According to r2SCAN+U, Fe2F5·2H2O (C2/c) (remark: without LO-TO splitting) has a top zone-centre optical mode of 3666 cm^-1.
At the hybrid DFT (HSE06) level, AuAg2Rb3Cl6 (C2/m) (cell parameters taken from K3Ag2AuCl6) (remark: without LO-TO splitting) shows a top zone-centre optical mode of 353 cm^-1.
At the SevenNet-0 (machine-learned potential) level, NiZnAl (P42/mmc) (remark: without LO-TO splitting) shows a top zone-centre optical mode of 307 cm^-1.
At the PET-OMat-S (machine-learned potential) level, PbNa2I4 (Cmmm) (remark: without LO-TO splitting) shows a top zone-centre optical mode of 146 cm^-1.
According to r2SCAN+rVV10, CsHBrCl (Ima2) (remark: without LO-TO splitting) has a top zone-centre optical mode of 1277 cm^-1.
At the HSE03 level, Hg3Ni2Zr (P6/mmm) (remark: without LO-TO splitting) shows a top zone-centre optical mode of 255 cm^-1.
At the DFT (r2SCAN) level, SnZnCuBa (R3m) (remark: without LO-TO splitting) shows a top zone-centre optical mode of 186 cm^-1.
According to PET-MAD-S 1.6 (machine-learned potential), Sn2Hg2Sr3 (Immm) (remark: without LO-TO splitting) has a top zone-centre optical mode of 139 cm^-1.